Simulation summary

Compound	Space group	System	Method	Remark	Magnetic moment [μB per atom]
triclinic SrCa₇Mn₆Ti₂O₂₃	P1, No. 1	-	r2SCAN+U	-	0.5
tetragonal LaNiO₃	I4/mcm, No. 140	-	r2SCAN+U	-	0.2
tetragonal NiPd₅S	P4/mmm, No. 123	-	DFT (r2SCAN)	-	0.0
Magnéli phase V₄O₇	-	-	DFT (r2SCAN)	-	0.5
tetragonal Sr₂RuNbO₆	P4/mmm, No. 123	-	DFT (r2SCAN)	-	0.1
tetragonal NaSrHgBi	P4₂/mmc, No. 131	-	r2SCAN+rVV10	-	0.0
monoclinic Tl₂CeAcS₄	P2/m, No. 10	-	r2SCAN+rVV10	-	0.1
tetragonal AcPtGe₃	I4mm, No. 107	-	r2SCAN+rVV10	-	0.0
monoclinic NaGdIn₂Br₆	C2, No. 5	-	r2SCAN+rVV10	-	0.7
trigonal Sc₂MnNi₂Sn	P3̄m1, No. 164	lattice fixed to that of Sc₂MnRu₂Sn	DFT (LDA)	-	0.6
Cd2SiTe4	Pc	-	r2SCAN+rVV10	-	0.0
orthorhombic NbFeB₄	Pbam, No. 55	-	DFT (r2SCAN)	-	0.0
tetragonal Mn₂CoZn	P4/mmm, No. 123	-	DFT (r2SCAN)	-	2.2
MnInSn2Se4	P2/m	-	r2SCAN+rVV10	-	0.0
monoclinic AgPdBr₅	C2/c, No. 15	-	r2SCAN+rVV10	-	0.0
hexagonal ZrCo₅	P6/mmm, No. 191	-	DFT (r2SCAN)	-	1.2
fcc La	Fm3̄m, No. 225	-	DFT (r2SCAN)	-	0.0
monoclinic In₃PuCl₆	P2₁/c, No. 14	-	r2SCAN+U	-	0.5
tetragonal Co₂CuIn₂	I4/mmm, No. 139	-2.4% [100] uniaxial strain	vdW-DF2	-	0.6
triclinic PbMnPuO₅	P1̄, No. 2	-	r2SCAN+U	-	0.9
beta-Nb₃Cl₈	R3̄m, No. 166	-	r2SCAN+rVV10	-	0.0
rhombohedral Mg₂Co₃Si	R3̄m, No. 166	-	DFT (r2SCAN)	-	0.0
RbMgPdF6	Imma	-	DFT (r2SCAN)	-	0.0
triclinic LiCo(PO₄)F	P1̄, No. 2	-	r2SCAN+U	-	0.0
KSc6Zr2N9	P-3m1	-	DFT (r2SCAN)	-	0.0
FePdTeO6	P42nm	-	DFT (r2SCAN)	-	0.0
rhombohedral KIn₂PuBr₆	R3, No. 146	-	r2SCAN+rVV10	-	0.5
orthorhombic AgMgPS₄	Pna2₁, No. 33	-	r2SCAN+rVV10	-	0.0
hexagonal CsMnBr₃	P6₃/mmc, No. 194	-	DFT (r2SCAN)	not the ground state	1.0
trigonal In₂GaSiS₃	P3̄m1, No. 164	-	HSE06+D3	-	0.0
Ca4RuO6	R-3c	-1.6% uniaxial strain along [0001]	DFT (r2SCAN)	-	0.2
Cs2TlBaBr6	P21/c	-	r2SCAN+rVV10	-	0.0